At the PBEsol+DMFT level, PtTiSSe₃ (Pm, No. 6) ((100)-plane biaxial strain: +1.5%) shows a largest persistent d-electron local moment in the paramagnet of 0.000 μ_B and a largest instantaneous d-shell moment m_inst of 1.474 μ_B.
According to r²SCAN, Mn₃MoV₄ (P4/mmm, No. 123) has a calculated energy band gap of 0.00 eV.
According to HSE06, SrGeNb₂O₈ (C2/m, No. 12) has a lowest optical-branch frequency at the BZ center (negative for an imaginary mode) of 70.74 cm-1.
At the r²SCAN level, GaIrCa (Pnma, No. 62) shows an unscreened Drude plasma frequency ħω_p of 3.90 eV, a lowest principal unscreened plasma frequency of 3.16 eV, a lowest-energy plasmon of 14.02 eV, a solar absorptance αs (opaque) of 42 %, a daylight transmittance of a 10 nm film of 21 % and a bandwidth of hyperbolic dispersion of 0.00 eV.
According to HSE12, Sn₆SiGe₃ (Imm2, No. 44) has a calculated energy band gap of 0.00 eV.
According to r²SCAN, HfCo2Pd (P4/mmm) has a plasma frequency ωp of 3.90 eV, a r.m.s. Fermi speed of 3.93 ×10⁵ m/s, a ρλ of 15.4 ×10⁻¹⁶ Ω m², a minimum unscreened plasma frequency of 3.88 eV, a Drude plasma energy (maximum over directions) of 3.94 eV and a product of bulk resistivity and mean free path (ρ0λ) along the optimal axis of 14.1 ×10⁻¹⁶ Ω m².
At the r²SCAN level, HfCrAgS₄ (Cm, No. 8) shows a net magnetic moment μ of 0.00 μ_B/atom.
According to r²SCAN, CuAu₂FrSe₂ (C2/m, No. 12) (+2% axial strain along [010] at fixed cross-section) has a calculated energy band gap of 1.57 eV.
At the HSE06 level, SnSi2Ge2 (Cm) (at 0.5 GPa) (remark: without LO-TO splitting) shows a top zone-centre optical mode of 412 cm-1.
At the r²SCAN level, K₄P₂S₆·4H₂O (P2₁/c, No. 14) shows a modulus of rigidity (G) of 8.9 GPa, a Young's modulus of elasticity of 23.3 GPa, a transverse contraction ratio of 0.31, a density ρ of 1.98 g cm⁻³, a bulk modulus of 20.6 GPa and a universal elastic anisotropy index of 1.1.
At the r²SCAN level, Ca2Rh2Sb (C2/c) shows an elastic modulus c44 of 29.1 GPa, an elastic modulus c55 of 38.9 GPa, an elastic modulus c66 of 42.1 GPa, an elastic modulus c15 of -15.5 GPa, an elastic modulus c25 of 3.9 GPa and an elastic modulus c35 of -14.0 GPa.
At the r²SCAN level, CdHgKF₆ (P312, No. 149) shows a shortest Hg–F distance of 2.19 Å, a shortest Cd–F distance of 2.22 Å and a shortest K–F distance of 2.67 Å.
At the PBEsol level, the (11-20) surface of NiAl6 (R-3) (11.0 Å film) shows a surface energy of 1.11 J m⁻².
According to r2SCAN+rVV10, Ge2PtSe2S4 (Cm) has a mean separation ⟨d⟩ between sulfur and its 3 closest neighbors of 2.405 Å and a mean separation ⟨d⟩ between selenium and its 3 closest neighbors of 2.520 Å.
At the r²SCAN level, Pt₇LaSb₂P₂ (I4/mmm, No. 139) shows a wavelength at the reflectance minimum of 500 nm and a reflectivity at the bottom of the spectral dip of 50 %.
At the r²SCAN level, a neutral missing barium atom in ZnBaOS (Cmcm, No. 63) (Ba-rich growth conditions) shows a defect formation energy of 7.18 eV.
At the r²SCAN level, NaAcP2S6 (P-1) shows an electron m* at 14° relative to [01−1] of 0.70 m₀, an electron m* at 20° relative to [1−10] of 1.4 m₀ and an electron m* at 15° relative to [111] of 1.6 m₀.
At the HSE06 level, a lithium-for-cadmium substitution in SnCdCu₂Te₂S₂ (Fmm2, No. 42) shows an ε(0/-) − Ev of 0.03 eV and an Ec − ε(0/-) of 0.53 eV.
At the r2SCAN+SOC level, YSiTe₃ (P-31m, No. 162) (remark: The undoped crystal's own electrons and holes change the coefficient by 10 μV/K or more up to 10¹⁸ per cm³ at 900 K, and the second set's often at heavier doping and lower temperature too. Those values hang on the gap, and on giving electrons and holes the same relaxation time. r2SCAN usually makes a gap too narrow. HSE06 gives these bands a gap of 1.21 eV) shows an intrinsic σ/τ at 600 K of 0.0013 ×10¹⁸ per Ω m s and an intrinsic σ/τ at 900 K of 0.044 ×10¹⁸ per Ω m s.
According to r²SCAN, SrScAu2 (P4/mmm) has a volume of 23.1 Å^3/atom.
At the r2SCAN+rVV10 level, Fd-3m MgCu2(111) on Fm-3m PbS(111) shows a minimum distance across the interface d_min of 2.22 Å.
According to SevenNet-0 (machine-learned potential), Sn₂CuPd₉ (P4/mmm, No. 123) has a volume of 16.0 Å^3/atom.
According to r2SCAN+D3(BJ), an ultrathin sheet of WTaS₄ (Pmmn, No. 59) (thickness 1 layer) has a cleavage energy of 0.47 J m⁻².
According to MACE-MPA-0 (machine-learned potential), CuAl6Si2 (P-62m) has a formation enthalpy of 0.01 eV atom⁻¹.
At the r2SCAN+rVV10 level, TcRb₂OCl₅ (I4mm, No. 107) shows an E above hull of 72 meV atom⁻¹, a cohesive energy of 3.66 eV atom⁻¹ and a density ρ of 3.32 g cm⁻³.
According to r2SCAN+rVV10, Ta2PdTe6 (C2/m) has a DOS at EF with SOC of 0.29 per eV per atom.
According to r2SCAN+rVV10, SnSi₂Te₆ (C2/c, No. 15) has an effective mass of holes in the c direction of 0.18 m₀, a hole effective mass along a* of 0.43 m₀ and a b-axis hole effective mass of 1.6 m₀.
At the r²SCAN level, Sr2Pt3AgAl4 (P-4m2) shows a DOS at EF with SOC of 0.52 per eV per atom.
At the r2SCAN+rVV10 with HSE06 band edges level, Cl on Se's site in gamma-InSe (R3m) (site 3a at 0 0 0.28, in the growth that favours it most) shows an energy of formation for net charge +1 with the electron chemical potential at the VBM of 0.08 eV, an energy of formation for net charge 0 with the electron chemical potential at the VBM of 1.21 eV and an energy of formation for net charge -1 with the electron chemical potential at the VBM of 2.35 eV.
At the r2SCAN+SOC level, valence-band holes in BiCuCa (P6₃/mmc, No. 194) (remark: The undoped crystal's own electrons and holes change the coefficient by 10 μV/K or more up to 10²⁰ per cm³ at 300 K, up to 10²⁰ at 600 K and up to 10²⁰ at 900 K, and the second set's often at heavier doping and lower temperature too. Those values, of which some even have their sign reversed, hang on the overlap, and on giving electrons and holes the same relaxation time. r2SCAN can close a real gap) shows a S at carrier concentration 1e+18 cm⁻³ and T = 300 K of -39 uV/K, a S at carrier concentration 1e+19 cm⁻³ and T = 300 K of -38 uV/K and a S at carrier concentration 1e+20 cm⁻³ and T = 300 K of -9 uV/K.
According to r²SCAN, BiAuMg₃ (P2₁/m, No. 11) has a main component Vzz of the EFG tensor at Bi of 32.5 ×10²¹ V/m², an EFG asymmetry (Bi) of 0.41, an absolute value of the nuclear quadrupole coupling constant of bismuth of 331 MHz and a highest Bi NQR frequency of 54.5 MHz.
According to r²SCAN, Sn₃Pd₂RhSc₃ (P-62m, No. 189) has a tin 5s occupation number per atom of 1.4, a mean energy of the filled tin 5s states measured from the Fermi level of -8.07 eV, a tin 5p occupation number per atom of 3.0 and a mean energy of the filled tin 5p states measured from the Fermi level of -3.15 eV.